formula  symmetry  functional  remark  Pugh's ratio B/G  compressional wave velocity [km/s]  transverse wave speed c$_T$ [km/s]  mean sound speed [km/s]  θ$_{Debye}$ [K]  minimum lattice thermal conductivity κ$_{min}$ [W m⁻¹ K⁻¹]
triclinic Fe$_4$Ni$_7$Rh  P$\bar{1}$  DFT (r2SCAN)  metallic, and in good metals electrons carry most of the heat  2.36  5.89  3.07  3.43  455  1.3
rhombohedral Ba$_3$Pt$_7$Al$_2$  R$\bar{3}$m  DFT (r2SCAN)  metallic, and in good metals electrons carry most of the heat  2.52  3.67  1.87  2.10  229  0.55
orthorhombic TiPt$_2$Zn  Pmmn  DFT (r2SCAN)  metallic, and in good metals electrons carry most of the heat  2.85  4.65  2.27  2.55  310  0.85
tetragonal W$_8$Cr  I4/mmm  DFT (r2SCAN)  metallic, and in good metals electrons carry most of the heat  2.00  5.35  2.93  3.27  390  1.0